DFT results

Q: What does HSEsol give for Mg12Cd5Zn12GeSe30 (Cm, monoclinic)?
A: The volume of the conventional unit cell (120 atoms) is 2984 Å³ and the volume per atom is 24.87 Å³.

Q: What does PBEsol give for TaNbN2 (P-6m2, hexagonal)?
A: The volume of the conventional unit cell is 42.55 Å³ and the number of formula units Z is 1.

Q: What does PBEsol give for Cr2MoIr6Zn3 (Cmmm, orthorhombic)?
A: The volume of the conventional unit cell is 323.3 Å³ and the number of formula units Z is 2.

Q: What does r2SCAN give for CuSnBi (F-43m, cubic)?
A: The volume of the conventional unit cell is 291.6 Å³ and the number of atoms in the cell is 12.

Q: What does r2SCAN give for Ni6ZrO8 (Fm-3m)?
A: The volume of the conventional unit cell (Z = 4) is 705.0 Å³.

Task: estimate the r2SCAN+U result for CoFeVO5 (C2/c).
Answer: volume of the conventional unit cell 387.5 Å³, number of formula units Z 4 and volume per atom 12.11 Å³

Task: estimate the r2SCAN+D4 result for antimony pentafluoride (Cc, monoclinic).
Answer: volume of the conventional unit cell 340.8 Å³, number of atoms in the cell 24 and volume per atom 14.20 Å³

Q: What does r2SCAN give for Ca3HfO5 (P-1, triclinic)?
A: The volume of the conventional unit cell is 481.0 Å³, the number of formula units Z is 4 and the volume per atom is 13.36 Å³.

Q: What does PBE+D3(BJ) give for In4Se3S (Pm, monoclinic)?
A: The volume of the conventional unit cell is 227.4 Å³, the number of formula units Z is 1 and the volume per atom is 28.43 Å³.

Q: What does LDA give for BaHgSi (P63/mmc)?
A: The volume of the conventional unit cell is 163.2 Å³, the number of atoms in the cell is 6 and the volume per atom is 27.19 Å³.

Task: estimate the LDA result for carbon dioxide (C2/c, monoclinic).
Answer: volume of the conventional unit cell (12 atoms) 156.5 Å³ and volume per atom 13.04 Å³

Q: What does r2SCAN give for Cu2InAlS4 (I-4, tetragonal)?
A: The volume of the conventional unit cell is 315.8 Å³, the number of formula units Z is 2 and the volume per atom is 19.74 Å³.

Q: What does r2SCAN+D3(BJ) give for NbRe2S4Se2 (P3m1)?
A: The volume of the conventional unit cell is 180.0 Å³, the number of atoms in the cell is 9 and the volume per atom is 20.00 Å³.

Q: What does CHGNet 0.3.0 (machine-learned potential) give for wurtzite gallium phosphide?
A: The volume of the conventional unit cell is 83.28 Å³, the number of atoms in the cell is 4 and the volume per atom is 20.82 Å³.

Q: What does r2SCAN give for NaBa3IrO6 (R-3c, rhombohedral)?
A: The volume of the conventional unit cell (hexagonal axes, Z = 6) is 1060 Å³ and the volume per atom is 16.06 Å³.

Task: estimate the HSEsol result for Cs3AgI4 (I-43m, cubic).
Answer: volume of the conventional unit cell 722.1 Å³ and number of atoms in the cell 16

Q: What does PET-OMat-S (machine-learned potential) give for InAlPAs (P3m1)?
A: The volume of the conventional unit cell (4 atoms) is 99.65 Å³.

Q: What does r2SCAN+rVV10 give for HgCdSe2 (P-4m2, tetragonal)?
A: The volume of the conventional unit cell is 114.8 Å³, the number of atoms in the cell is 4 and the volume per atom is 28.69 Å³.

Q: What does PBEsol give for SnGe3 (I-42d, tetragonal)?
A: The volume of the conventional unit cell is 409.1 Å³ and the number of formula units Z is 4.

Task: estimate the PBEsol result for Al5N4Sb (I-4m2, tetragonal).
Answer: volume of the conventional unit cell (20 atoms) 269.4 Å³

Q: What does r2SCAN give for V5B6 (Cmmm, orthorhombic)?
A: The volume of the conventional unit cell (Z = 2) is 189.9 Å³.

Task: estimate the r2SCAN result for Ag2Se3 (Immm, orthorhombic).
Answer: volume of the conventional unit cell 226.7 Å³ and number of formula units Z 2

Q: What does vdW-DF3-opt1 give for Hf2MnIr2PtAl2 (P-4m2, tetragonal)?
A: The volume of the conventional unit cell is 121.3 Å³ and the number of atoms in the cell is 8.

Task: estimate the r2SCAN result for TiIrSb (P4/nmm, tetragonal).
Answer: volume of the conventional unit cell (Z = 2) 107.0 Å³

Q: What does PET-MAD-S 1.6+D3(BJ) (machine-learned potential) give for Sc5InN6 (C2/m)?
A: The volume of the conventional unit cell (24 atoms) is 272.7 Å³.

Q: What does r2SCAN give for Ba4Ag3Au (Pm)?
A: The volume of the conventional unit cell is 283.2 Å³ and the number of formula units Z is 1.

Q: What does vdW-DF-cx give for dicalcium silicate (Pbam, orthorhombic)?
A: The volume of the conventional unit cell (14 atoms) is 156.0 Å³.

Q: What does HSEsol give for Cs2BaSnI6 (P4/mmm)?
A: The volume of the conventional unit cell (Z = 1) is 527.2 Å³.

Q: What does HSE06 give for ZnMnGeO4 (Pnma, orthorhombic)?
A: The volume of the conventional unit cell is 329.6 Å³ and the number of formula units Z is 4.

Task: estimate the MACE-MPA-0 (machine-learned potential) result for PtCo2PdNi4 (Pmmm, orthorhombic).
Answer: volume of the conventional unit cell 97.96 Å³ and number of atoms in the cell 8

Task: estimate the PBE result for Cs2AuTl (Fm-3m).
Answer: volume of the conventional unit cell (Z = 4) 730.1 Å³

Q: What does revTPSS give for NiRu (Pm-3m, cubic)?
A: The volume of the conventional unit cell (2 atoms) is 23.99 Å³.